Computed values

Ba2GeO4 (P21/c)
functional: r²SCAN
volume: 17.0 Å³ per atom